With r²SCAN+rVV10, we obtain for In3AsS3 (Cm) an average phonon frequency of the In atoms of 122 cm^-1, an average phonon frequency of the As atoms of 182 cm^-1 and an average phonon frequency of the S atoms of 231 cm^-1.
Calculations on SrAtF (P4/nmm) with r²SCAN+rVV10 yield an At 6p PDOS per atom integrated over occupied states of 5.7, an At 6p-band center vs. VBM (occupied states) of -1.10 eV, a F 2p PDOS per atom integrated over occupied states of 5.8 and a F 2p-band center vs. VBM (occupied states) of -4.84 eV.
Calculations on La11Y5O24 (C2) with DFT (r2SCAN) yield a stiffness matrix element C46 of -0.4 GPa.
With optPBE-vdW, we obtain for KHI2 (R-3m) a ΔE_f of -0.93 eV per atom.